With r2SCAN meta-GGA, we obtain for NiPV (Pnma) a wavenumber shift per unit pressure of the highest-lying mode of 3.4 cm-1/GPa, a mode Grüneisen parameter γ(ω_max) of 1.48, a lowest mode Grüneisen parameter γi, excluding modes below 50 cm-1 of 0.7 and a K of 181 GPa.
Calculations on Heusler HfPd2Sn (Fm-3m) with r2SCAN meta-GGA yield a wavenumber shift per unit pressure of the highest-lying mode of 2.1 cm-1/GPa, a mode Grüneisen parameter γ(ω_max) of 2.30, a lowest mode Grüneisen parameter γi, excluding modes below 50 cm-1 of 2.3 and a K of 163 GPa.
With r²SCAN+U, we obtain for cubic LaO3Ti (Pm-3m) a wavenumber shift per unit pressure of the highest-lying mode of 6.9 cm-1/GPa, a mode Grüneisen parameter γ(ω_max) of 2.07, a lowest mode Grüneisen parameter γi, excluding modes below 50 cm-1 of 0.76 and a K of 189 GPa.
Calculations on L12 FeNi3 (Pm-3m) with r2SCAN meta-GGA yield a wavenumber shift per unit pressure of the highest-lying mode of 3.0 cm-1/GPa, a mode Grüneisen parameter γ(ω_max) of 2.16, a lowest mode Grüneisen parameter γi, excluding modes below 50 cm-1 of 1.8 and a K of 210 GPa.
With r2SCAN meta-GGA, we obtain for Ru3Ta (P-6m2) a wavenumber shift per unit pressure of the highest-lying mode of 1.8 cm-1/GPa, a mode Grüneisen parameter γ(ω_max) of 2.13, a lowest mode Grüneisen parameter γi, excluding modes below 50 cm-1 of 0.99 and a K of 283 GPa.
Calculations on B6Ni12Sr (R-3m) with r2SCAN meta-GGA yield a wavenumber shift per unit pressure of the highest-lying mode of 5.3 cm-1/GPa, a mode Grüneisen parameter γ(ω_max) of 1.58, a lowest mode Grüneisen parameter γi, excluding modes below 50 cm-1 of 0.2 and a K of 186 GPa.
With r²SCAN+rVV10, we obtain for F8Ge3 (P21/c) a wavenumber shift per unit pressure of the highest-lying mode of 2.9 cm-1/GPa, a mode Grüneisen parameter γ(ω_max) of 0.13, a lowest mode Grüneisen parameter γi, excluding modes below 50 cm-1 of -0.09 and a K of 30 GPa.
Calculations on Ba4O10Ti3 (Fmm2) with r2SCAN meta-GGA yield a wavenumber shift per unit pressure of the highest-lying mode of 4.3 cm-1/GPa, a mode Grüneisen parameter γ(ω_max) of 0.67, a lowest mode Grüneisen parameter γi, excluding modes below 50 cm-1 of -6.68 and a K of 103 GPa.